Calculated properties

When Ra₂NiWO₆ (space group Fm-3m, No. 225) is calculated with r2SCAN+U, the energy above hull is 2 meV/atom and the density is 9.49 g/cm³.
When Ba₆RhAu₂In (space group R3, No. 146) is calculated with r²SCAN, the energy above hull is 75 meV/atom, the cohesive energy is 3.14 eV/atom, the density is 5.59 g/cm³ and the formation energy with spin-orbit coupling is -0.445 eV/atom.
When Sr₂RhH₅ (space group I4mm, No. 107) is calculated with r²SCAN, the energy above hull is 0.0 meV/atom, the cohesive energy is 3.26 eV/atom and the density is 4.27 g/cm³. As measured, Sr2RhH5 (fluorite-type metal lattice, Fm-3m) has a density of 4.2 g/cm³.
We ran r²SCAN on CsKPtF₆ (space group P-31c, No. 163) and found that its energy above hull is 48 meV/atom, its cohesive energy is 3.73 eV/atom, its density is 4.00 g/cm³ and its formation energy with spin-orbit coupling is -2.362 eV/atom.
When Tl₂MgHfO₆ (space group R3, No. 146) is calculated with r²SCAN, the energy above hull is 58 meV/atom, the cohesive energy is 5.00 eV/atom, the density is 9.28 g/cm³ and the formation energy with spin-orbit coupling is -2.050 eV/atom.
We ran r2SCAN+rVV10 on CsRbNaI3 (space group P21/m) and found that its energy above hull is 33 meV/atom, its cohesive energy is 2.81 eV/atom, its density is 3.74 g/cm³ and its formation energy with spin-orbit coupling is -1.614 eV/atom.
When Cr2Ti2O7 (space group C2/m) is calculated with r2SCAN+U, the energy above hull is 152 meV/atom and the density is 3.89 g/cm³.
We ran r2SCAN+U on AgNi₂TeO₆ (space group P1, No. 1) and found that its energy above hull is 44 meV/atom, its density is 6.59 g/cm³ and its formation energy with spin-orbit coupling is -0.993 eV/atom.